Q: What does r2SCAN give for wurtz-kesterite Li<sub>2</sub>ZnGeSe<sub>4</sub>?
A: The net magnetic moment is 0.00 μB/formula unit.

Task: estimate the PBE+U result for Sr<sub>6</sub>Mn<sub>2</sub>Rh<sub>3</sub>O<sub>15</sub> [R32, #155] (remark: another spin order may be lower).
Answer: net magnetic moment 0.99 μB/formula unit

Q: What does r2SCAN+rVV10 give for Mg2Ge3O8 [P63mc]?
A: The net magnetic moment is 0.00 μB/formula unit.

Task: estimate the r2SCAN+rVV10 result for Tl3AcU2Te6 [C2/m].
Answer: net magnetic moment 0.00 μB/formula unit

Task: estimate the r2SCAN+rVV10 result for InAl2BiSb2 [I-4m2].
Answer: net magnetic moment 0.00 μB/formula unit

Task: estimate the r2SCAN+D4 result for TiPt2 [I4/mmm] (remark: the magnetic order is undecided).
Answer: net magnetic moment 0.62 μB/formula unit

Task: estimate the r2SCAN result for Na<sub>2</sub>Tl<sub>3</sub>MnF<sub>9</sub> [Pmc2<sub>1</sub>, #26] (remark: another spin order may be lower).
Answer: net magnetic moment 3.0 μB/formula unit

Q: What does r2SCAN+rVV10 give for Sr8As5I [I-4]?
A: The net magnetic moment is 0.00 μB/formula unit.

Task: estimate the r2SCAN result for HfAuGa [Pnma, #62].
Answer: net magnetic moment 0.00 μB/formula unit

Q: What does r2SCAN+rVV10 give for Tl4CuInTe4 [I222]?
A: The net magnetic moment is 0.00 μB/formula unit.

Q: What does revPBE+D3 give for CrS [C2/c] (remark: D3 may have made this false; in its own antiferromagnetic order)?
A: The net magnetic moment is 0.00 μB/formula unit.

Q: What does r2SCAN+rVV10 give for Rb2ThBr6 [Fm-3m]?
A: The net magnetic moment is 0.00 μB/formula unit.